With r2SCAN+rVV10, we obtain for monoclinic Sr2CdI6 (C2/m) (keeping the Sr2MgI6 lattice) (remark: without LO-TO splitting) a highest Γ-point phonon frequency of 154 cm-1.
Calculations on tetragonal Ru3Zn2Al2 (I4/mmm) with DFT (r2SCAN) yield a ΔHf of -0.39 eV atom⁻¹.
Calculations on the Al_{Hf}–Ga_{Hf} complex in hafnium zirconate (Pc) (compositionally ordered alloy) with hybrid DFT (HSE06) (remark: some electrons of Al_Hf–Ga_Hf(-4) may be the host's own; Al_Hf–Ga_Hf(-4) may not be converged; shallow levels aren't counted) yield a lowest charge at which the defect is stable of -4 e.
Calculations on Hf2NbSb (P4/mmm) with PET-OMat-S (machine-learned potential) yield a lowest ω_opt(Γ) (< 0 if imaginary) of 94.20 cm-1.